{"formula": "Cd4 Hg2 Mg1 Te8 Zn1", "sg": "P1, no. 1", "xc": "r²SCANh", "remark": "doubtful: it includes the strain energy of another functional's geometry", "energy of mixing from Cd2HgZnTe4 and Cd2HgMgTe4 in the Cm structure [meV/atom]": 0.510}